a-Zn$_{0.75}$Si$_{0.17}$Sn$_{0.08}$O$_{1.25}$ was studied in r2SCAN+rVV10 (remark: a learned potential made the glass), where its material density equals 4.99 g/cc.
the copper tin tantalum telluride Cu$_2$SnTaTe$_5$ [P6$_3$mc, no. 186] was studied in r2SCAN+rVV10, where its D$_{calc}$ equals 7.20 g/cc, its energy relative to the most stable decomposition products equals 118 meV per atom, its cohesive energy per atom equals 3.80 eV atom⁻¹ and its density of states at the Fermi level equals 0.50 per eV per atom.
the Y-V-Co compound YVCo$_3$ [Fm$\bar{3}$m, no. 225] was studied in r2SCAN, where its D$_{calc}$ equals 7.20 g/cc, its energy relative to the most stable decomposition products equals 149 meV per atom, its cohesive energy per atom equals 4.59 eV atom⁻¹ and its density of states at the Fermi level equals 0.71 per eV per atom.
Within r2SCAN, Zn$_2$SnSiAs$_4$ [I$\bar{4}$, no. 82] is found to have a D$_{calc}$ of 5.14 g/cc, an energy relative to the most stable decomposition products of 7 meV per atom and a cohesive energy per atom of 3.06 eV atom⁻¹.
Within r2SCAN, the Tb-Ni-Cd compound Tb$_2$Ni$_2$Cd [Cmmm, no. 65] is found to have a D$_{calc}$ of 9.01 g/cc, an energy relative to the most stable decomposition products of -26 meV per atom and a density of states at the Fermi level of 0.64 per eV per atom.
ZnFeIn$_2$Ga$_2$O$_7$N [P3m1, no. 156] was studied in r2SCAN+U, where its D$_{calc}$ equals 6.28 g/cc and its energy relative to the most stable decomposition products equals 54 meV per atom.
a-Se$_{0.78}$Sb$_{0.17}$Ge$_{0.05}$ was studied in r2SCAN+rVV10 (remark: a learned potential made the glass), where its material density equals 4.64 g/cc.
Within r2SCAN, monocalcium dialuminate [C2/c, no. 15] is found to have a D$_{calc}$ of 2.90 g/cc, an energy relative to the most stable decomposition products of 3 meV per atom and a cohesive energy per atom of 6.34 eV atom⁻¹. In the lab, it shows a density of 2.91 g/cm³ (printed as relative density).
Within r2SCAN, TlGeSe$_3$ [P2$_1$/c, no. 14] is found to have a D$_{calc}$ of 5.54 g/cc, an energy relative to the most stable decomposition products of 24 meV per atom and a cohesive energy per atom of 3.07 eV atom⁻¹.
the scandium sulfide Sc$_5$S$_2$ [C2/c, no. 15] was studied in r2SCAN, where its D$_{calc}$ equals 3.38 g/cc, its energy relative to the most stable decomposition products equals 95 meV per atom, its cohesive energy per atom equals 4.84 eV atom⁻¹ and its density of states at the Fermi level equals 0.83 per eV per atom.
Within r2SCAN, zincblende beryllium monosulfide (-1.5% biaxial strain in the (001) plane) is found to have a D$_{calc}$ of 2.402 g/cc, an average nearest-neighbour interatomic distance of 2.097 Å, a minimum first-shell coordination distance d$_{min}$ of Be of 2.097 Å, a d$_{max}$ from Be to its first coordination shell of 2.097 Å and an ε$_{zz}$ (z normal to the (001) plane) of 1.158 %. In experiments on unstrained BeS (ZnS type, F-43m), the density is 2.36 g/cm³.
Within r2SCAN, Zn2MoO5 [Immm] is found to have a D$_{calc}$ of 5.04 g/cc, an energy relative to the most stable decomposition products of 156 meV per atom and a cohesive energy per atom of 4.59 eV atom⁻¹.
Within r2SCAN+rVV10, amorphous Ge23As7Se39S31 (remark: a learned potential made the glass) is found to have a material density of 3.55 g/cc.
a-Ge$_{0.74}$Bi$_{0.2}$Al$_{0.06}$O$_{1.87}$ was studied in r2SCAN+rVV10 (remark: a learned potential made the glass), where its material density equals 4.774 g/cc, its modulus of elasticity in tension equals 48.214 GPa, its mean coordination of the cations equals 4.402, its mean bond distance equals 1.892 Å and its energy of formation from the elements equals -1.737 eV atom⁻¹.
Ta4As3P5 [P1] was studied in r2SCAN, where its D$_{calc}$ equals 9.118 g/cc, its average nearest-neighbour interatomic distance equals 2.503 Å, its a-axis lattice constant equals 4.823 Å, its lattice constant b equals 6.677 Å, its c equals 6.902 Å and its avg. distance from As to its 5 NNs equals 2.636 Å.
Within HSE06, Ag2Sc2SSe3 [C2] is found to have a D$_{calc}$ of 4.413 g/cc, an average nearest-neighbour interatomic distance of 2.526 Å, an a-axis lattice constant of 13.40 Å, a lattice constant b of 5.989 Å, a c of 6.023 Å and an interaxial angle β in the conventional cell of 116.5 degrees.